First-principles data

Compound	Symmetry	Method	Result
Co3MnTe4	P-43m, cubic	DFT-r2SCAN	volume of the unit cell (8 atoms) 209.8 Å³; volume per atom 26.22 Å³
Rh3Pb2Bi	P-62m, hexagonal	DFT-r2SCAN	volume of the unit cell 126.9 Å³; number of formula units Z 1; volume per atom 21.15 Å³
CaCO3	Ama2	DFT (LDA)	volume of the unit cell 227.3 Å³; number of formula units Z 4; volume per atom 11.36 Å³
LaPbP	P-6m2, hexagonal	DFT-PBEsol	volume of the unit cell 79.75 Å³; number of formula units Z 1; volume per atom 26.58 Å³